Simulation summary

| formula | space group | functional | total spin moment [μB per formula unit] |
|---|---|---|---|
| orthorhombic CaZnC2O6 | No. 53 | PBE0 | 0.00 |